Crystal	Symmetry	Theory	Remark	Result
GeSn4S2Te3	I4/mmm	PET-OMat-S (machine-learned potential)	-	unit cell volume (20 atoms) 573.5 Å³
Zr4Rh2N	Fd-3m	PBEsol	-	unit cell volume 1852 Å³; number of atoms in the cell 112; volume per atom 16.54 Å³
CuAlS2	R3m, rhombohedral	PBEsol	-	unit cell volume (hexagonal axes) 196.1 Å³; number of atoms in the cell 12
Sr2CuAu2	C2/m	r2SCAN	-	unit cell volume (20 atoms) 522.8 Å³
ordered Ta0.5Nb0.5Si	Immm, orthorhombic	PBEsol	-	unit cell volume (8 atoms) 123.2 Å³
AgIn2SbTe2	I-4m2, tetragonal	HSE06	-	unit cell volume 414.0 Å³; number of atoms in the cell 12
Na2PdH2	I4/mmm, tetragonal	r2SCAN	-	unit cell volume 139.2 Å³; number of formula units Z 2
Cr2CN	P4/mmm, tetragonal	r2SCAN	not the ground state; doubtful	unit cell volume (4 atoms) 35.99 Å³
BiMg2GaO6	R3	r2SCAN	-	unit cell volume (hexagonal axes, 30 atoms) 330.6 Å³
HfZrC2	P4/mmm, tetragonal	PBE	-	unit cell volume 51.27 Å³; number of formula units Z 1
Bi3SbS2Te4	R3m, rhombohedral	r2SCAN+D3(BJ)	-	unit cell volume (hexagonal axes) 933.8 Å³; number of atoms in the cell 30; volume per atom 31.13 Å³
KInMo2O8	P-3m1, trigonal	PBEsol	-	unit cell volume 214.0 Å³; number of atoms in the cell 12; volume per atom 17.83 Å³
GeBi3SbSe7	P3m1	r2SCAN+rVV10	-	unit cell volume (12 atoms) 329.6 Å³
pyrite-type CoSe2	-	PBE	-	unit cell volume (Z = 4) 201.3 Å³
InGaPSb	P3m1, trigonal	PBEsol	-	unit cell volume 107.9 Å³; number of formula units Z 1; volume per atom 26.97 Å³
Ca2ScSbO6	R3	HSE06	-	unit cell volume (hexagonal axes) 370.5 Å³; number of formula units Z 3